Computed values

WO₂F₂ in Cmcm (absolute temperature 600 K) was studied in r²SCAN+rVV10, where its frequency below which heat is carried (50%) equals 110 cm-1 and its frequency below which heat is carried (90%) equals 816 cm-1.
Ba3LaScS6 in R-3c (at 300 K) was studied in r²SCAN+rVV10, where its frequency below which heat is carried (50%) equals 37 cm-1 and its frequency below which heat is carried (90%) equals 123 cm-1.